trigonal silicon disulfide (P3<sub>2</sub>21, trigonal)
functional: r2SCAN
unit cell volume: 195.2 Å³
number of formula units Z: 3
volume per atom: 21.69 Å³

InGeScTe3 (C2)
functional: PBEsol
volume of the conventional unit cell: 333.4 Å³
number of atoms in the cell: 12

orthorhombic AgSn<sub>4</sub> (Ccce, orthorhombic)
functional: r2SCAN
cell volume: 515.2 Å³
number of formula units Z: 4

triclinic CuPS<sub>3</sub> (P-1, triclinic)
functional: PBEsol
cell volume: 428.0 Å³
number of atoms in the cell: 20

orthorhombic Li<sub>2</sub>H<sub>4</sub>O<sub>2</sub>BrI (Pmm2, orthorhombic)
functional: r2SCAN
conventional cell volume: 142.3 Å³
number of formula units Z: 1

rhombohedral Ca<sub>3</sub>Pd<sub>7</sub>Zn<sub>2</sub> (R-3m, rhombohedral)
functional: r2SCAN
conventional cell volume (hexagonal axes, Z = 3): 655.6 Å³

trigonal Ge<sub>3</sub>TeSe<sub>2</sub> (P3m1, trigonal)
functional: r2SCAN+rVV10
unit cell volume: 145.6 Å³
number of formula units Z: 1

hexagonal In<sub>7</sub>Al (P-6m2, hexagonal)
functional: PET-MAD-S 1.6 (machine-learned potential)
cell volume V (8 atoms): 199.0 Å³
volume per atom: 24.88 Å³

monoclinic BaPbTi<sub>2</sub>O<sub>6</sub> (Pm, monoclinic)
functional: PBEsol
conventional cell volume (10 atoms): 125.8 Å³
volume per atom: 12.58 Å³

rhombohedral Nd<sub>3</sub>Pt<sub>2</sub> (R-3, rhombohedral)
functional: r2SCAN
cell volume (hexagonal axes, Z = 9): 1193 Å³

Sc6Cr2CN (Fm-3m)
functional: PBE
unit cell volume (Z = 4): 729.5 Å³
volume per atom: 18.24 Å³

hexagonal tungsten disilicide (P6<sub>4</sub>22, hexagonal)
functional: r2SCAN
unit cell volume (Z = 3): 120.1 Å³

rhombohedral BaCaPdCd (R3m, rhombohedral)
functional: PBEsol
volume of the conventional unit cell (hexagonal axes): 367.9 Å³
number of formula units Z: 3

monoclinic VFe<sub>2</sub>S<sub>4</sub> (Cm, monoclinic)
functional: PBEsol
unit-cell volume: 184.4 Å³
number of formula units Z: 2

tetragonal K<sub>2</sub>LiBiCl<sub>6</sub> (P4/mmm, tetragonal)
functional: PBEsol
unit cell volume: 297.3 Å³
number of atoms in the cell: 10
volume per atom: 29.73 Å³

orthorhombic Cu<sub>2</sub>CdSnTe<sub>4</sub> (Fmm2, orthorhombic)
functional: PBEsol
unit cell volume (Z = 4): 939.2 Å³

monoclinic Ti<sub>2</sub>CO<sub>2</sub> (C2/m, monoclinic)
functional: r2SCAN+rVV10
cell volume: 1603 Å³
number of atoms in the cell: 160
volume per atom: 10.02 Å³

RbBaInMoO6 (F-43m)
functional: r2SCANh
volume of the unit cell: 547.6 Å³
number of atoms in the cell: 40
volume per atom: 13.69 Å³

Mg2Sn5Te8 (P-3m1)
functional: r2SCAN
volume of the conventional unit cell (15 atoms): 468.9 Å³
volume per atom: 31.26 Å³

orthorhombic germanium monoxide (Imm2, orthorhombic)
functional: LDA
cell volume V: 149.9 Å³
number of formula units Z: 4
volume per atom: 18.74 Å³

Ag (Im-3m)
functional: GFN1-xTB (tight binding)
volume of the conventional unit cell: 38.13 Å³
number of atoms in the cell: 2

tetragonal V<sub>2</sub>Ga<sub>5</sub> (P4/mbm, tetragonal)
functional: r2SCAN
unit-cell volume: 216.3 Å³
number of atoms in the cell: 14

cubic potassium hexachlorotantalate(IV) (Fm-3m, cubic)
functional: r2SCAN
unit cell volume (Z = 4): 961.4 Å³

RuCo3N (C2)
functional: PET-OMat-S (machine-learned potential)
unit-cell volume: 220.6 Å³
number of atoms in the cell: 20
volume per atom: 11.03 Å³

tetragonal La<sub>2</sub>GeS (I4<sub>1</sub>/amd, tetragonal)
functional: r2SCAN+rVV10
cell volume V (Z = 4): 448.3 Å³
volume per atom: 28.02 Å³

LaYCrN4 (P21/m)
functional: MACE-MPA-0 (machine-learned potential)
cell volume (14 atoms): 204.4 Å³

monoclinic Li<sub>7</sub>DyS<sub>5</sub> (P2/m, monoclinic)
functional: r2SCAN
unit cell volume: 455.5 Å³
number of formula units Z: 2
volume per atom: 17.52 Å³

tetragonal U<sub>2</sub>Co<sub>2</sub>Al (P4/mbm, tetragonal)
functional: PBEsol
volume of the unit cell (Z = 2): 163.5 Å³

triclinic PbCu<sub>16</sub>In<sub>8</sub>B<sub>7</sub>Se<sub>31</sub>Cl (P1, triclinic)
functional: r2SCANh
cell volume (64 atoms): 1351 Å³
volume per atom: 21.11 Å³

Tl3BS3 (P21/m)
functional: r2SCAN
unit cell volume: 364.3 Å³
number of atoms in the cell: 14
volume per atom: 26.02 Å³

rhombohedral TlGeBr<sub>3</sub> (R3c, rhombohedral)
functional: r2SCAN
unit cell volume (hexagonal axes, 30 atoms): 1075 Å³

Zn4SSeTe2 (P3m1, #156)
functional: SevenNet-l3i5 (machine-learned potential)
unit cell volume (8 atoms): 206.6 Å³
volume per atom: 25.83 Å³